We ran r2SCAN+rVV10 on Rb5I4Br in Amm2 and found that its unit cell volume is 1011 Å³ and its number of atoms in the cell is 20. We ran DFT (PBEsol) on Li<sub>2</sub>HfBr<sub>6</sub> in No. 148 and found that its cell volume (hexagonal axes) is 730.2 Å³ and its number of atoms in the cell is 27. When Ti<sub>3</sub>Zn<sub>2</sub>CuGa<sub>6</sub> in No. 12 is calculated with DFT-LDA, the unit cell volume is 334.9 Å³, the number of formula units Z is 2 and the volume per atom is 13.95 Å³. We ran AM05 on Na2TlNbO4 in I-42m and found that its volume of the conventional unit cell (Z = 2) is 272.1 Å³. When CuCoS<sub>2</sub> in No. 194 is calculated with MACE-MPA-0 (machine-learned potential), the volume of the unit cell (Z = 2) is 128.1 Å³. When K<sub>2</sub>InCrF<sub>6</sub> in No. 59 is calculated with r2SCAN+U, the unit-cell volume is 363.8 Å³, the number of formula units Z is 2 and the volume per atom is 18.19 Å³. When HfZr3S8 in C222 is calculated with r2SCAN meta-GGA, the volume of the conventional unit cell (24 atoms) is 573.4 Å³. When NdMn6Ge6 in P6/mmm is calculated with MACE-MPA-0 (machine-learned potential), the cell volume V (Z = 1) is 195.8 Å³.